| Crystal | Space group | Theory | Result |
|---|---|---|---|
| Sc2Cu2GeSn | P3m1 | PBEsol | unit-cell volume 103.4 Å³; number of atoms in the cell 6 |
| Ba2SnBiO6 | Fm-3m | vdW-DF-cx | volume of the unit cell (Z = 4) 634.6 Å³; volume per atom 15.86 Å³ |
| InGa3Al3As7 | R3m | r2SCAN | unit-cell volume (hexagonal axes) 990.8 Å³; number of atoms in the cell 42; volume per atom 23.59 Å³ |
| Th2Au2In | P4/mbm | r2SCAN | conventional cell volume 256.9 Å³; number of formula units Z 2 |
| PdAu5InSb | Amm2 | HSE06 | cell volume 294.5 Å³; number of atoms in the cell 16 |
| ScIn2Ga2N5 | R3m | r2SCAN | cell volume V (hexagonal axes) 410.0 Å³; number of formula units Z 3 |
| Cd2Zn3O5 | Imm2 | SevenNet-l3i5 (machine-learned potential) | unit cell volume (20 atoms) 281.4 Å³ |
| TiAgAl2 | P4/mmm | PET-OMAD-S (machine-learned potential) | unit-cell volume (4 atoms) 63.39 Å³ |
| Pd3Pb2Te2 | Pmmn | PBE | volume of the conventional unit cell (14 atoms) 347.1 Å³ |
| AuIn2 | Fm-3m | PET-OMat-S (machine-learned potential) | volume of the unit cell 293.6 Å³; number of atoms in the cell 12 |
| Lu2CBr2 | R-3m | r2SCAN+rVV10 | cell volume (hexagonal axes, 15 atoms) 328.9 Å³; volume per atom 21.93 Å³ |
| Na2NiCuAl4Si2 | I4/mmm | r2SCAN | volume of the unit cell (20 atoms) 340.6 Å³ |
| CdZnSeTe | R3m | SevenNet-l3i5 (machine-learned potential) | unit cell volume (hexagonal axes) 356.3 Å³; number of formula units Z 3 |
| Ca9Bi3N2 | P-3m1 | r2SCAN | volume of the unit cell (14 atoms) 363.3 Å³ |
| CaSnF6 | Fm-3m | r2SCAN | volume of the conventional unit cell 598.4 Å³; number of formula units Z 4; volume per atom 18.70 Å³ |
| Cs2SiH6 | Fm-3m | r2SCAN | unit cell volume (Z = 4) 619.2 Å³ |
| ScTaCo4Al2 | P4/mmm | r2SCAN | unit cell volume (8 atoms) 105.5 Å³ |
| Cs3I2F | Cmcm | r2SCAN+rVV10 | unit cell volume (Z = 4) 1063 Å³; volume per atom 44.31 Å³ |
| beta-K2SO4-type Ba2SiO4 | - | r2SCAN | unit-cell volume (28 atoms) 447.7 Å³ |
| Ba2MgTeO6 | Fm-3m | PET-OMat-S (machine-learned potential) | unit cell volume (40 atoms) 559.6 Å³ |
| Ga2AlNP2 | Imm2 | PET-OMat-S (machine-learned potential) | volume of the conventional unit cell (Z = 2) 205.5 Å³ |
| SrCa3Ni | P-1 | r2SCAN+rVV10 | cell volume V (Z = 2) 357.9 Å³; volume per atom 35.79 Å³ |
| BaAu3Si | P4/nmm | r2SCAN | conventional cell volume (Z = 2) 227.8 Å³ |
| MnFeNiGa | Imm2 | PBEsol | unit-cell volume (8 atoms) 90.93 Å³ |
| CrFeNi3 | C2/m | r2SCAN | unit cell volume 226.6 Å³; number of formula units Z 4 |
| ZnHgS2 | Pmn2_1 | HISS | volume of the unit cell 187.5 Å³; number of formula units Z 2; volume per atom 23.43 Å³ |
| NaBa4B3N6 | Im-3m | r2SCAN | unit cell volume 495.6 Å³; number of atoms in the cell 28 |
| HgZn6S7 | R3m | HSE06 | cell volume (hexagonal axes) 871.2 Å³; number of atoms in the cell 42 |
| Cs2CeCo2O6 | R-3m | r2SCAN+U | unit-cell volume (hexagonal axes) 631.3 Å³; number of atoms in the cell 33 |
| MoNi9Sn2 | P4/mmm | r2SCAN | conventional cell volume 146.9 Å³; number of atoms in the cell 12 |
| ZrCoZn | Imma | r2SCAN | conventional cell volume 183.7 Å³; number of atoms in the cell 12 |
| M'-type YTaO4 | - | PW91 | volume of the conventional unit cell 150.2 Å³; number of formula units Z 2 |